Calculated properties

At the PET-MAD-S 1.6 (machine-learned potential) level, Cd substituting for Cu in Hf6PdCu (C2/m) (1 in 4) shows a substitution energy of 0.59 eV.
At the DFT-r2SCAN level, Ta3AuC2 (P63/mmc, hexagonal) shows a reflectance (450 nm) of 50 %, a reflectance (550 nm) of 60 %, a reflectance (633 nm) of 61 % and a reflectance (650 nm) of 61 %.
At the DFT-r2SCAN level, Ru6Pt4CuNiAl4 (I4/mmm, tetragonal) shows a formation energy of -0.21 eV per atom.
According to r2SCAN with HSE06 band edges, a V_In center in Sr2InTaO6 (I4/m, tetragonal) (remark: The perfect crystal gains by a distortion that a defect or a carrier set off in another calculation, so it is probably unstable at 0 K, and these numbers are for the undistorted form) has a transition level above valence band (+1/-3) of 1.52 eV and a transition level below conduction band (+1/-3) of 4.38 eV.
According to DFT-PBEsol, KNaTl2Cl4 (P2/m, monoclinic) has a computed smallest direct gap of 3.255 eV.
At the DFT-r2SCAN level, BaCoAgP (P4/nmm, tetragonal) shows a volume of 21.8 Å³ per atom.
At the DFT-r2SCAN level, Nd3CuSnS7 (P63, hexagonal) shows an electron density of states mass of 2.3 m_e, an effective density of conduction states at 300 K of 8.6e+19 per cm³, a distance to the next conduction band of 0.17 eV, a hole mass of 1.3 m_e, a hole density of states mass of 2.1 m_e and an effective density of valence states at 300 K of 7.7e+19 per cm³.
According to SevenNet-0 (machine-learned potential), SrMgIn2 (Fm-3m, cubic) (remark: without LO-TO splitting) has a highest zone-center phonon frequency of 126 cm⁻¹.
At the DFT-PBEsol level, BaCa2Ag3O6 (C2/m, monoclinic) shows a computed band gap of 0.00 eV.
At the DFT-r2SCAN level, Hf4CN2 (C2/m) shows an interband ε2 (3 eV) of 11 and an interband ε2 (5 eV) of 7.4.
According to r2SCAN+rVV10, cubic Rb2PbCl6 (111) deposited on hexagonal MoTe2 (0001) has a work of separation of 0.288 J/m², a shortest distance across of 3.76 Å and an interface dipole of 0.787 eV.
According to r2SCAN+SOC, chalcopyrite magnesium silicon diphosphide has a undoped conductivity over relaxation time (900 K) of 0.00024 ×10¹⁸ per Ω m s.